Calculated properties

- Ge2P2Se2Zn [No. 6]: optB86b-vdW volume of the unit cell (Z = 1) 157.7 Å³
- La5SSb4 [No. 71]: r2SCAN+rVV10 cell volume V (Z = 2) 658.4 Å³, volume per atom 32.92 Å³
- AlAsBSb [No. 160]: PBE+D3(BJ) unit cell volume (hexagonal axes) 251.2 Å³, number of atoms in the cell 12
- Sb2Se2Te [No. 166]: LDA unit cell volume (hexagonal axes, Z = 3) 406.9 Å³, volume per atom 27.13 Å³